Formula & Symmetry & Case & Theory & Remark & Result & experiment \\
\hline
RbCaF3(100) [Pm-3m] covered by VN(100) [Fm-3m] & - & - & r²SCAN+rVV10 & - & shortest distance across 2.28 Å; interface dipole 1.79 eV & - \\
rhombohedral MoF3 & R-3c & - & r²SCAN+rVV10 & - & largest atomic moment 1.68 μB; magnetisation 0.00 T; lead of parallel spins over the best other order -32 meV per magnetic atom & ordered moment = 3 μB (rhombohedral VF3 type, for Mo, approximate, neutron diffraction) \\
tetragonal NiNb & P4/mmm & fixed VNi cell & PET-OMat-S (machine-learned potential) & without LO-TO splitting & top optical phonon 354 cm⁻¹ & - \\
monoclinic ZrBaGe2O7 & C2 & - & r²SCAN & - & bulk over shear modulus 2.17; longitudinal sound speed 5.92 km/s; transverse sound speed 3.16 km/s; mean sound speed 3.53 km/s; Debye temperature 431 K; minimum lattice thermal conductivity 1.1 W/(m K) & - \\
ZrHfO4 & Pc & aluminum-tungsten pair (AlZr–WHf), alloy with ordered site occupancy & HSE & shallow levels aren't counted & highest stable charge 2 e & - \\
Rb2K6Au2O & P-31m & - & r²SCAN & - & states at the Fermi level 0.46 per eV per atom & - \\
Sc2VB6 & P6/mmm & - & r²SCAN & - & permittivity at 633 nm (ε1) 4.7; permittivity at 633 nm (ε2) 19 & - \\
cubic ScF3 & - & titanium substitutional on scandium (TiSc) & r²SCAN with HSE06 band edges & - & emission width at 300 K (hole capture at charge 0) 0.88 eV & - \\
Ca3Cr2Si3O12 & Ia-3d & - & HSE06+D3 & - & bulk modulus 168 GPa & bulk modulus = 162 GPa (uvarovite, adiabatic) \\
GeAsS & Pnna & at 300 K & r²SCAN+rVV10 & - & median speed (heat carriers along the worst direction) 1.3 km/s; median lifetime (heat carriers along the worst direction) 65 ps & - \\
hexagonal Hf4AsN4Te & P63/mmc & - & r²SCAN & - & density 10.26 g/cm³; cohesive energy 6.58 eV/atom; states at Fermi level 0.139 per eV per atom & - \\
Zr6RhIn2 & P-62m & - & r²SCAN & - & unscreened plasma energy of free electrons 3.35 eV; least unscreened plasma energy over polarisations 2.00 eV; lowest plasmon 15.17 eV; sunlight absorbed by an opaque piece 44 %; daylight through a 10 nm film 25 %; width of hyperbolic range 0.00 eV & - \\
tetragonal AlCo2FeC & P4/mmm & +2% biaxial strain in (100), no Poisson relaxation & MACE-MPA-0 (machine-learned potential) & - & lowest optical phonon at the zone centre (negative if imaginary) 107.7 cm⁻¹ & - \\
orthorhombic Na3O2H & Ima2 & - & r²SCAN & - & field gradient Vzz (H) 4.40 ×10²¹ V/m²; field gradient's asymmetry (H) 0.01; quadrupole coupling size (H) 0.304 MHz; highest NQR line (H) 0.229 MHz & - \\
trigonal SnHf2S6 & P-3m1 & - & r²SCAN+D3(BJ) & - & lowest optical phonon at the zone centre (negative if imaginary) 19.45 cm⁻¹ & - \\
Mg2Ag5Au5 & C2/m & - & r²SCAN & - & plasma frequency 6.85 eV; rms Fermi velocity 11.1 ×10⁵ m/s; resistivity times mean free path 12.1 ×10⁻¹⁶ Ω m²; lowest plasma frequency 6.64 eV; highest plasma frequency 6.96 eV; resistivity times mean free path along best axis 11.8 ×10⁻¹⁶ Ω m² & - \\